Cs2RuF6 (P-3m1); DFT (r2SCAN) (remark: another spin order may be lower); net magnetic moment: 2.00 μB/formula unit
Mg9ScZr8N18 (C2/m); DFT (r2SCAN); net magnetic moment per formula unit: 0.00 μB
CoU2F10·8H2O (P21/c); r²SCAN+U+rVV10; net moment: 3.00 μB/formula unit
Cs2ZnSnS4 (C2); r²SCAN+rVV10; magnetic moment: 0.00 μB/formula unit
Ca2Y3Ge3 (P63/mcm); DFT (r2SCAN); total spin moment per formula unit: 0.91 μB
Sc5FeTe6 (P-31m); WC (remark: another spin order may be lower); magnetic moment: 2.68 μB/formula unit
Th2(CN2)N2 (P-3m1); r²SCANh; net moment: 0.00 μB/formula unit
Ti6CoCuRh4 (I4/mmm); DFT (r2SCAN) (remark: doubtful; another spin order may be lower); net moment: 1.61 μB/formula unit
Rb3Mn2NiF9 (P63/mmc); PBE+U; net magnetic moment: 0.00 μB/formula unit
MgTiCoIr (F-43m); DFT (r2SCAN); net moment per formula unit: 0.00 μB
C6H14ClEuN10O7 (P-1); r²SCAN+rVV10; total magnetic moment: 0.00 μB/formula unit
UIrSi3 (I4mm); DFT (r2SCAN); net magnetic moment: 0.00 μB per formula unit
lithium yttrium bromide (Li3YBr6) (C2/m); r²SCAN+rVV10; magnetic moment per formula unit: 0.00 μB
ZrMnPd6 (Fm-3m); DFT (r2SCAN); net magnetic moment: 0.00 μB/formula unit
CsFe(SO4)2 (P-3); r²SCAN+U; total spin moment per formula unit: 0.00 μB
Fe4Ag5 (I4/mmm); hybrid DFT (HSE06) (remark: doubtful: it relaxed to a cell whose proportions differ from the given one's by over 8%; another spin order may be lower); magnetic moment per formula unit: 12.85 μB
CsCuSnAs2 (I-4m2); r²SCAN+rVV10; net moment: 0.00 μB/formula unit
Hf2ReCo3 (P63/mmc); DFT (r2SCAN); total spin moment: 0.00 μB per formula unit
NbC6 (R-3m); DFT (r2SCAN) (remark: the magnetic order is undecided); total magnetic moment: 1.19 μB per formula unit
scheelite-type ErCrO4; r²SCAN+U (remark: 4f moments left out; the magnetic order is undecided); total magnetic moment per formula unit: 0.00 μB
Zn3BeS4 (Pmn21); DFT (r2SCAN); total magnetic moment: 0.00 μB/formula unit
Ag2SnTeS2 (Cmc21); r²SCAN+rVV10; net moment: 0.00 μB per formula unit
HfTeO5 (Cc); DFT (r2SCAN); magnetic moment: 0.00 μB/formula unit
PrBiS2Cl2 (P4mm); PBE+D3(BJ) (remark: another spin order may be lower); total magnetic moment: 2.00 μB per formula unit
CsYCoF6 (P21/m); DFT (r2SCAN) (remark: another spin order may be lower); net moment per formula unit: 3.00 μB
MnPd2Sn (Fm-3m); DFT (PBEsol); net moment: 4.11 μB per formula unit
Ge2V2O5 (P-3m1); vdW-DF (remark: another spin order may be lower); magnetic moment: 2.39 μB per formula unit
Sr2CoPO6 (Fm-3m); DFT (PBEsol) (remark: another spin order may be lower); net moment per formula unit: 4.0 μB
AgBa2O2I (R-3m); r²SCAN+rVV10; magnetic moment: 0.00 μB per formula unit
Sm2ZrS5 (Pnma); DFT (r2SCAN) (remark: 4f moments left out); magnetic moment per formula unit: 0.00 μB
CoSc(BO3)2 (R32); r²SCAN+rVV10; magnetic moment: 0.00 μB per formula unit
RbIO3 (R3m); hybrid DFT (HSE06); magnetic moment per formula unit: 0.00 μB